Simulation summary

CaAl2Br8 (C2/m)
functional: r2SCAN+rVV10
net moment m per formula unit: 0.00 μ_B

Ag3TcBr2F6 (C2/m)
functional: DFT (r2SCAN)
magnetic moment: 2.00 μB per formula unit

Fe7Co3 (P3m1)
functional: DFT-LDA
remark: another spin order may be lower
total magnetic moment: 18.62 μB/formula unit

MnCo3NiAl3 (R-3m)
functional: DFT (PBE)
net moment per formula unit: 5.0 μB

BaLaAl4 (P6/mmm)
functional: DFT (r2SCAN)
magnetic moment per formula unit: 0.00 μB

C6H12CaMnO12 (C2/c)
functional: r2SCAN+U+rVV10
total magnetic moment per formula unit: 5.00 μB

NiRu5 (P-62m)
functional: DFT (r2SCAN)
total spin moment: 0.00 μB per formula unit

Sc4Ru3Cl2 (I4/mmm)
functional: r2SCAN+rVV10
magnetic moment: 0.00 μB/formula unit

CuMnCl4 (C2/c)
functional: DFT (r2SCAN)
net magnetic moment: 0.00 μB per formula unit

titanium aluminide (Fd-3m)
functional: DFT (PBEsol)
remark: another spin order may be lower
magnetic moment: 1.14 μB/formula unit

CuScO (P3)
functional: DFT (r2SCAN)
total spin moment per formula unit: 0.00 μB

NiAs-type RhBi (P63/mmc)
functional: DFT (r2SCAN)
total magnetic moment: 0.00 μB/formula unit

SrMn2P2F (I4/mmm)
functional: DFT (r2SCAN)
net moment per formula unit: 0.00 μB

LuNiC2 (Amm2)
functional: r2SCAN+rVV10
net moment per formula unit: 0.00 μB

Pd3H2 (P-3m1)
functional: DFT (r2SCAN)
net moment per formula unit: 0.00 μB

Ba2CuSe3 (P4/nmm)
functional: hybrid DFT (HSE06)
net moment per formula unit: 0.00 μB

WMo2O6 (P-31m)
functional: hybrid DFT (HSE06)
net moment per formula unit: 0.00 μB

CsV2O5 (Pmmn)
functional: DFT (r2SCAN)
net moment m per formula unit: 1.00 μ_B

CrFeCoSi (F-43m)
functional: vdW-DF-cx
total spin moment: 3.00 μB/formula unit

Mn2Ti2O7 (C2/m)
functional: PBE+U
total spin moment: 0.00 μB/formula unit

ferric selenide (Pmmn)
functional: r2SCAN+rVV10
net magnetic moment: 0.00 μB per formula unit

CaPtTl2 (Cmcm)
functional: DFT (r2SCAN)
net moment m per formula unit: 0.00 μ_B

Au4MnCu (P2/m)
functional: DFT (PBEsol)
remark: another spin order may be lower
total magnetic moment per formula unit: 4.17 μB

Pb2InBr5 (I4/mcm)
functional: r2SCAN+rVV10
magnetic moment: 0.00 μB per formula unit